Calculated properties

Formula; Symmetry; Method; Result
tetragonal BaO2; -; LDA; cell volume V (6 atoms) 92.58 Å³
NbIr2RuO8; Imm2; LDA; "cell volume 254.8 Å³; number of formula units Z 2; volume per atom 10.62 Å³"
PdAl7Ru8O32; P-1; r2SCAN; "unit-cell volume (Z = 1) 475.2 Å³; volume per atom 9.900 Å³"
C15 NaPt2; Fd-3m; PBEsol; "volume of the unit cell (24 atoms) 417.8 Å³; volume per atom 17.41 Å³"
AcSCl; F-43m; PET-OMat-S (machine-learned potential); unit cell volume (12 atoms) 351.8 Å³
Be3N2; R-3c; PBE; unit cell volume (hexagonal axes, 30 atoms) 201.6 Å³
tetragonal perovskite TiBaO3; -; r2SCAN; "unit cell volume 64.90 Å³; number of atoms in the cell 5"
Co13Mn6Tm5C6; P6/mmm; PBE; "conventional cell volume 354.6 Å³; number of atoms in the cell 30; volume per atom 11.82 Å³"
Mg3Zn2O5; Cmcm; r2SCAN; "unit cell volume 444.8 Å³; number of formula units Z 4"
Cu3Ni3Zr2; R32; r2SCAN; cell volume (hexagonal axes, 24 atoms) 327.8 Å³
Mg2PbS3; P3m1; PBEsol; "unit-cell volume 155.3 Å³; number of formula units Z 1"
KTlS; P3m1; PBEsol+D3; cell volume V (3 atoms) 91.98 Å³